YScO3 in R-3, no. 148 / DFT (r2SCAN) / square root of the per-axis mean-square displacement (MSD) of Y at 0 K 0.035 Å / square root of the per-axis mean-square displacement (MSD) of Sc at 0 K 0.040 Å / square root of the per-axis mean-square displacement (MSD) of O at 0 K 0.055 Å
northupite (Na3Mg(CO3)2Cl) / DFT (r2SCAN) / square root of the per-axis mean-square displacement (MSD) of Na at 0 K 0.068 Å / square root of the per-axis mean-square displacement (MSD) of Mg at 0 K 0.052 Å / square root of the per-axis mean-square displacement (MSD) of C at 0 K 0.051 Å / square root of the per-axis mean-square displacement (MSD) of O at 0 K 0.062 Å / square root of the per-axis mean-square displacement (MSD) of Cl at 0 K 0.067 Å
BiFeO4 in I41md, no. 109 / r²SCAN+U / square root of the per-axis mean-square displacement (MSD) of Bi at 0 K 0.027 Å / square root of the per-axis mean-square displacement (MSD) of Fe at 0 K 0.040 Å / square root of the per-axis mean-square displacement (MSD) of O at 0 K 0.057 Å
SnGe3O8 in Immm, no. 71 / DFT (r2SCAN) / square root of the per-axis mean-square displacement (MSD) of Sn at 0 K 0.028 Å / square root of the per-axis mean-square displacement (MSD) of Ge at 0 K 0.033 Å / square root of the per-axis mean-square displacement (MSD) of O at 0 K 0.050 Å
LiTa3O8 in C2/c / DFT (r2SCAN) / square root of the per-axis mean-square displacement (MSD) of Li at 0 K 0.100 Å / square root of the per-axis mean-square displacement (MSD) of Ta at 0 K 0.028 Å / square root of the per-axis mean-square displacement (MSD) of O at 0 K 0.054 Å
Cs2HAsO4·2H2O in P21/c, no. 14 / DFT (r2SCAN) / square root of the per-axis mean-square displacement (MSD) of Cs at 0 K 0.051 Å / square root of the per-axis mean-square displacement (MSD) of H at 0 K 0.134 Å / square root of the per-axis mean-square displacement (MSD) of As at 0 K 0.045 Å / square root of the per-axis mean-square displacement (MSD) of O at 0 K 0.078 Å
MgTe6O13 in R-3 / DFT (r2SCAN) / square root of the per-axis mean-square displacement (MSD) of Mg at 0 K 0.053 Å / square root of the per-axis mean-square displacement (MSD) of Te at 0 K 0.035 Å / square root of the per-axis mean-square displacement (MSD) of O at 0 K 0.061 Å
TiMnCoSn in F-43m / DFT (r2SCAN) / square root of the per-axis mean-square displacement (MSD) of Ti at 0 K 0.047 Å / square root of the per-axis mean-square displacement (MSD) of Mn at 0 K 0.048 Å / square root of the per-axis mean-square displacement (MSD) of Co at 0 K 0.051 Å / square root of the per-axis mean-square displacement (MSD) of Sn at 0 K 0.039 Å
ZnIr2S4 in Fd-3m, no. 227 / DFT (r2SCAN) / square root of the per-axis mean-square displacement (MSD) of Zn at 0 K 0.045 Å / square root of the per-axis mean-square displacement (MSD) of Ir at 0 K 0.026 Å / square root of the per-axis mean-square displacement (MSD) of S at 0 K 0.043 Å
perovskite YFeO3 / r²SCAN+U / square root of the per-axis mean-square displacement (MSD) of Y at 0 K 0.036 Å / square root of the per-axis mean-square displacement (MSD) of Fe at 0 K 0.038 Å / square root of the per-axis mean-square displacement (MSD) of O at 0 K 0.055 Å
Ca9O2F14 in P-3, no. 147 / DFT (r2SCAN) / square root of the per-axis mean-square displacement (MSD) of Ca at 0 K 0.047 Å / square root of the per-axis mean-square displacement (MSD) of O at 0 K 0.055 Å / square root of the per-axis mean-square displacement (MSD) of F at 0 K 0.064 Å
Au2SeS in Cm, no. 8 / r²SCAN+rVV10 / square root of the per-axis mean-square displacement (MSD) of Au at 0 K 0.038 Å / square root of the per-axis mean-square displacement (MSD) of Se at 0 K 0.042 Å / square root of the per-axis mean-square displacement (MSD) of S at 0 K 0.050 Å